{"compound": "Au2SbP2", "space_group": "C2/m", "method": "r2SCAN", "cell volume [Å³]": 430.6, "number of formula units Z": 4, "volume per atom [Å³]": 21.53}
{"compound": "Li3BiSeI4", "space_group": "P-3m1", "method": "r2SCAN+D4", "cell volume (18 atoms) [Å³]": 591.5}
{"compound": "Lu4Sc2IrO12", "space_group": "P1", "method": "PBEsol", "cell volume [Å³]": 230.3, "number of formula units Z": 1}
{"compound": "carbon dioxide", "space_group": "Ima2", "method": "PBEsol", "cell volume [Å³]": 222.0, "number of atoms in the cell": 24}
{"compound": "GeRuO4", "space_group": "P21/c", "method": "r2SCAN", "cell volume [Å³]": 119.4, "number of formula units Z": 2}
{"compound": "Mn3Al", "space_group": "Fm-3m", "method": "SevenNet-l3i5 (machine-learned potential)", "remark": "not the ground state", "cell volume [Å³]": 186.4, "number of atoms in the cell": 16}
{"compound": "Ca4As2ClI", "space_group": "C2/m", "method": "PET-OMat-S (machine-learned potential)", "cell volume [Å³]": 469.4, "number of atoms in the cell": 16}
{"compound": "Sr2Ag2SeSF2", "space_group": "Pmma", "method": "r2SCAN+rVV10", "cell volume (16 atoms) [Å³]": 306.4}
{"compound": "Ta3TiCo12", "space_group": "Immm", "method": "PBEsol", "cell volume [Å³]": 373.0, "number of formula units Z": 2}
{"compound": "InBi", "space_group": "P4/nmm", "method": "PBEsol", "cell volume [Å³]": 116.9, "number of atoms in the cell": 4}
{"compound": "K5TlBi4Se2S8", "space_group": "R-3m", "method": "r2SCAN+rVV10", "cell volume (hexagonal axes, 60 atoms) [Å³]": 1627, "volume per atom [Å³]": 27.11}
{"compound": "Sc3MgAg2", "space_group": "P4/mmm", "method": "r2SCAN", "cell volume (Z = 1) [Å³]": 126.4}